| Compound | Symmetry | Method | Position of the lowest empty 4f level by r2SCAN+U [eV] | Position of the highest filled 4f level by r2SCAN+U [eV] |
|---|---|---|---|---|
| EuPdAs | P63/mmc | r2SCAN+U, with Eu²⁺ and U = 5 eV | 9.4 | -1.0 |
| Eu2 H6 Os1 | I4/mmm | r2SCAN+U, with Eu²⁺ and U = 5 eV | 9.7 | -0.5 |
| Eu3(BO3)2 | R-3m | r2SCAN+U, with Eu²⁺ and U = 5 eV | 12.1 | 2.0 |
| CaEu2F6 | P-62m | r2SCAN+U, with Eu²⁺ and U = 5 eV | 15.2 | 4.3 |